Calculated properties

Q: What does DFT (PBEsol) give for Mg2Cd3Se3Te2 (R3m)?
A: The cell volume V (hexagonal axes) is 893.8 Å³ and the number of formula units Z is 3.

Q: What does DFT (PBEsol) give for Li₂NiCuO₄ (I4̄m2)?
A: The cell volume V is 131.5 Å³ and the number of atoms in the cell is 16.

Task: estimate the r2SCAN+rVV10 result for ZnMnF₆ (R3̄).
Answer: cell volume V (hexagonal axes) 269.7 Å³ and number of atoms in the cell 24

Q: What does r2SCAN meta-GGA give for ZrTiV2Mo4N8 (C2/m)?
A: The cell volume V is 315.8 Å³ and the number of formula units Z is 2.

Task: estimate the rev-vdW-DF2 result for CsPbI2Br (Pnma).
Answer: cell volume V (Z = 4) 895.4 Å³

Q: What does PET-OMAD-S+D3(BJ) (machine-learned potential) give for Mg2SnSiN4 (I-4)?
A: The cell volume V is 191.8 Å³ and the number of formula units Z is 2.

Q: What does HSE06 hybrid DFT give for MnAlGe (I4mm)?
A: The cell volume V is 75.59 Å³ and the number of atoms in the cell is 6.

Task: estimate the MACE-MPA-0 (machine-learned potential) result for BaIr₂As₂ (I4/mmm).
Answer: cell volume V 221.1 Å³ and number of atoms in the cell 10

Task: estimate the r2SCAN meta-GGA result for Ag₂Mo₃O₁₀ (C2/m).
Answer: cell volume V 925.8 Å³ and number of formula units Z 4

Q: What does r2SCAN meta-GGA give for Hf₃Ru₂Fe (P4/mmm)?
A: The cell volume V is 98.55 Å³ and the number of atoms in the cell is 6.

Q: What does r2SCAN meta-GGA give for TlY₂BiO₇ (P2₁/c)?
A: The cell volume V (Z = 4) is 616.9 Å³.

Q: What does r2SCAN+U give for PdV₄O₉ (P4/n)?
A: The cell volume V is 305.5 Å³ and the number of atoms in the cell is 28.